r2SCAN0 predicts that CsAlGeO4 in P21 has a computed energy gap of 6.78 eV.
DFT-r2SCAN gives a (010) slab of magnesium molybdenum sulfide (MgMo3S4) in P-1 a surface energy of 0.37 J m-2.
DFT-r2SCAN predicts that barium yttrium tin oxide (Ba2YSnO6) in Fm-3m has a g(E_F) of 0.52 per eV per atom.
M06-SX gives rubidium tin antimonide (RbSnSb) in P3m1 a computed direct band gap of 0.531 eV.